Calculated properties

We ran r²SCAN+rVV10 on Al5As3Se3 in Cm and found that its unit cell volume is 522.1 Å³ and its number of formula units Z is 2. We ran HISS on Pd4ZnCuAl2 in Cmmm and found that its unit cell volume is 221.4 Å³ and its number of formula units Z is 2. We ran r2SCAN on Cu8Sb in I4/mmm and found that its unit cell volume is 228.5 Å³ and its number of formula units Z is 2. We ran LDA on CsRbMg2Bi2 in P4mm and found that its unit cell volume (6 atoms) is 208.1 Å³ and its volume per atom is 34.68 Å³. When Ta3Cr2Mo4 in P-3m1 is calculated with r2SCAN, the unit cell volume (Z = 1) is 139.0 Å³. We ran HSE06 on Fe3GaAl2 in P4/mmm (remark: doubtful: it relaxed to a cell whose proportions differ from the given one's by over 8%) and found that its unit cell volume (Z = 1) is 81.82 Å³. We ran PET-OMAD-S (machine-learned potential) on Zr4RuCu in Cmmm and found that its unit cell volume is 223.2 Å³ and its number of formula units Z is 2. We ran r2SCAN on MnTe (manganese monotelluride) in I-4m2 and found that its unit cell volume is 125.4 Å³ and its number of formula units Z is 2.